Simulation summary

At the r2SCAN level, monoclinic Au3Ca6N [#14] shows a ρλ along the worst axis of 71.9 ×10⁻¹⁶ Ω m².
At the HSE06+SOC level, trigonal CdHgTe2 [#156] shows an undoped thermopower S at 300 K with relaxation time inversely proportional to the DOS of -567 μV K⁻¹, an undoped thermopower S at 600 K with relaxation time inversely proportional to the DOS of -270 μV K⁻¹ and an undoped thermopower S at 900 K with relaxation time inversely proportional to the DOS of -176 μV K⁻¹.